CoGa$_{7}$Al$_{24}$N$_{32}$ (space group Cm) / DFT-r2SCAN / volume of the unit cell (128 atoms) 1363 Å³ / volume per atom 10.65 Å³
In2AlGaSe6 (space group P1) / DFT-PBEsol / volume of the unit cell 266.5 Å³ / number of formula units Z 1 / volume per atom 26.65 Å³
LiAlSiSe4 (space group I-4) / DFT-PBEsol / volume of the unit cell 328.5 Å³ / number of formula units Z 2 / volume per atom 23.46 Å³
HgMg$_{4}$Te$_{5}$ (space group R3m) / PET-MAD-S 1.6 (machine-learned potential) / volume of the unit cell (hexagonal axes) 1023 Å³ / number of formula units Z 3
Sn$_{3}$Sb$_{2}$Se$_{6}$ (space group P-31m) / HSEsol+SOC / volume of the unit cell (11 atoms) 307.3 Å³
Cr$_{2}$NiAs$_{3}$ (space group R-3c) / DFT-r2SCAN / volume of the unit cell (hexagonal axes, Z = 6) 572.0 Å³ / volume per atom 15.89 Å³
cubic perovskite LaNiO$_{3}$ / DFT-PBEsol / volume of the unit cell (Z = 1) 54.22 Å³
SrPd$_{3}$B$_{2}$ (space group P6/mmm) / DFT-PBEsol / volume of the unit cell 84.24 Å³ / number of formula units Z 1